DFT-HSE06 run on tetragonal diarsenic pentoxide, (100) facet, O-terminated, with O and As beneath, from the bulk band edges finished: E_vac − E_CBM = 7.23 eV
DFT-HSE06 run on C8H20N22O6 (space group P-1, #2) finished: calculated smallest direct gap = 4.07 eV, calculated band gap with SOC = 4.02 eV